DFT results

With PBEsol+D3(BJ), we obtain for ordered Sn<sub>0.75</sub>Ge<sub>0.25</sub>O<sub>2</sub> in No. 71 (remark: doubtful: it includes the strain energy of another functional's geometry) a mixing energy relative to SnO<sub>2</sub> and GeO<sub>2</sub> in the P42/mnm structure of 31.43 meV/atom.